Computed values

r²SCAN+SOC predicts that Ti$_4$AlSn (C2/m) has a volume of the unit cell of 209.3 Å³, a number of atoms in the cell of 12 and a volume per atom of 17.44 Å³. HSE12s+SOC predicts that Hf4Bi7Sb (I-42m) has a volume of the unit cell of 632.5 Å³ and a number of atoms in the cell of 24. MACE-MPA-0 (machine-learned potential) gives Mn2Cu3 (C2/m) a volume of the unit cell (10 atoms) of 128.2 Å³. r2SCAN predicts that Sn$_2$BiSbSe$_2$S$_3$ (Cm) has a volume of the unit cell of 501.0 Å³, a number of formula units Z of 2 and a volume per atom of 27.83 Å³. r2SCAN predicts that Ga$_4$As$_3$Sb (P$\bar{4}$3m) has a volume of the unit cell of 193.8 Å³, a number of formula units Z of 1 and a volume per atom of 24.22 Å³. PBEsol predicts that LiNbO3-type ZnPbO$_3$ has a volume of the unit cell (hexagonal axes) of 366.5 Å³ and a number of formula units Z of 6. PBEsol predicts that TaNbO4 (I41md) has a volume of the unit cell of 280.1 Å³ and a number of atoms in the cell of 24. PBE predicts that BaCrCl$_4$ (I4$_1$/a) has a volume of the unit cell of 711.6 Å³ and a number of formula units Z of 4. HSE06 gives MgCo2AsP (Fmm2) a volume of the unit cell of 266.1 Å³, a number of formula units Z of 4 and a volume per atom of 13.30 Å³. r2SCAN predicts that KAl$_2$H$_7$ (P$\bar{1}$) has a volume of the unit cell (10 atoms) of 112.1 Å³ and a volume per atom of 11.21 Å³. SevenNet-0 (machine-learned potential) predicts that wolframite-type ScTaO4 (P2/c) has a volume of the unit cell (Z = 2) of 144.0 Å³ and a volume per atom of 12.00 Å³. EAM (force field) predicts that MoCu$_2$Al (F$\bar{4}$3m) has a volume of the unit cell (16 atoms) of 227.7 Å³.